DFT results

calcium carbonate (CaCO₃) in P321 | r2SCAN+U, scaled to measurement | Mn²⁺ emission energy (r2SCAN+U) 1.96 eV
MgBeAlF7 in P21/c | r2SCAN+U, scaled to measurement | Mn²⁺ emission energy (r2SCAN+U) 2.42 eV